Computed values

Task: estimate the PET-OMat-S (machine-learned potential) result for tetragonal Cs2InBr5 [No. 123].
Answer: unit cell volume 352.2 Å³ and number of formula units Z 1

Task: estimate the r2SCAN+U result for orthorhombic V5O12 [No. 44].
Answer: unit cell volume (34 atoms) 393.7 Å³ and volume per atom 11.58 Å³

Task: estimate the r2SCAN+rVV10 result for hexagonal Sc2O2Se [No. 194].
Answer: unit cell volume 141.8 Å³ and number of formula units Z 2

Task: estimate the BEEF-vdW result for rhombohedral HfInSeS [No. 160].
Answer: unit cell volume (hexagonal axes) 309.2 Å³ and number of atoms in the cell 12

Q: What does PET-OMat-S+D3(BJ) (machine-learned potential) give for tetragonal Rb2HfCl4Br2 [No. 87]?
A: The unit cell volume (18 atoms) is 553.2 Å³ and the volume per atom is 30.73 Å³.

Q: What does r2SCAN+U give for Li3Fe2GaO6 [P-3m1]?
A: The unit cell volume is 108.4 Å³ and the number of atoms in the cell is 12.

Task: estimate the mBEEF result for Ba2Ca2SbTe2Cl [I4/mmm].
Answer: unit cell volume 616.9 Å³ and number of formula units Z 2

Task: estimate the SevenNet-l3i5 (machine-learned potential) result for CoAgSb4 [P21/c].
Answer: unit cell volume 278.9 Å³ and number of formula units Z 2